DFT results

Within r²SCAN, 121Sb Mössbauer spectroscopy of monoclinic Ni8Pt2Sb (#12) is found to have an isomer shift at Sb nuclei (InSb standard) of 3.17 mm/s, a quadrupole coupling eQV_zz at the Sb site of 0.83 mm/s, an electric field gradient Vzz at Sb of 1.89 ×10²¹ V/m² and a η of the EFG at Sb of 1.
Within r²SCAN, 121Sb Mössbauer spectroscopy of hexagonal Hf4SiC2Sb (#187) is found to have an isomer shift at Sb nuclei (InSb standard) of 0.49 mm/s, a quadrupole coupling eQV_zz at the Sb site of 8.22 mm/s, an electric field gradient Vzz at Sb of -18.7 ×10²¹ V/m² and a η of the EFG at Sb of 0.00.
121Sb Mössbauer spectroscopy of monoclinic Ba3Mg2Bi2Sb2 (#12) was studied in r²SCAN+rVV10, where its isomer shift at Sb nuclei (InSb standard) equals 0.56 mm/s, its quadrupole coupling eQV_zz at the Sb site equals -18.30 mm/s, its electric field gradient Vzz at Sb equals 41.7 ×10²¹ V/m² and its η of the EFG at Sb equals 0.27.
121Sb Mössbauer spectroscopy of tetragonal Cu3SbTe4 (#121) was studied in r²SCAN+rVV10, where its isomer shift at Sb nuclei (InSb standard) equals -2.55 mm/s, its quadrupole coupling eQV_zz at the Sb site equals 0.14 mm/s, its electric field gradient Vzz at Sb equals -0.32 ×10²¹ V/m² and its η of the EFG at Sb equals 0.00.
The 121Sb Mössbauer spectrum of SnBiSb2 (R-3m) was studied in r²SCAN+rVV10, where its isomer shift at Sb nuclei (InSb standard) equals -1.65 mm/s, its quadrupole coupling eQV_zz at the Sb site equals -0.36 mm/s, its electric field gradient Vzz at Sb equals 0.83 ×10²¹ V/m² and its η of the EFG at Sb equals 0.00.
121Sb Mössbauer spectroscopy of tetragonal ScTiSb (#139) was studied in r²SCAN, where its isomer shift at Sb nuclei (InSb standard) equals 2.17 mm/s, its quadrupole coupling eQV_zz at the Sb site equals -0.51 mm/s, its electric field gradient Vzz at Sb equals 1.16 ×10²¹ V/m² and its η of the EFG at Sb equals 0.89.
121Sb Mössbauer spectroscopy of orthorhombic YSc2Sb (#63) was studied in r²SCAN+rVV10, where its isomer shift at Sb nuclei (InSb standard) equals 1.99 mm/s, its quadrupole coupling eQV_zz at the Sb site equals -0.67 mm/s, its electric field gradient Vzz at Sb equals 1.52 ×10²¹ V/m² and its η of the EFG at Sb equals 0.60.
Within r²SCAN, 121Sb Mössbauer spectroscopy of orthorhombic Pd4CuSb (#65) is found to have an isomer shift at Sb nuclei (InSb standard) of 2.02 mm/s, a quadrupole coupling eQV_zz at the Sb site of 0.46 mm/s, an electric field gradient Vzz at Sb of -1.06 ×10²¹ V/m² and a η of the EFG at Sb of 0.91.